Task: estimate the DFT-r2SCAN result for LiSr2TcN4 (P21/m).
Answer: density of states effective mass for electrons 0.93 m₀, conduction-band effective DOS at 300 K 2.3e+19 cm^-3, CB1–CB2 separation 0.93 eV, hole eff. mass 2.0 m₀, valence band DOS mass 4.4 m₀ and effective DOS N_v (T = 300 K) 2.3e+20 cm^-3